DFT results

PtNi<sub>4</sub>La<sub>2</sub>As<sub>3</sub> (P-4m2, No. 115) was studied in r2SCAN, where its unit cell volume (Z = 1) equals 170.9 Å³.
Within PBE, AlGaInP<sub>3</sub> (P3m1, No. 156) is found to have a unit cell volume of 135.8 Å³ and a number of formula units Z of 1.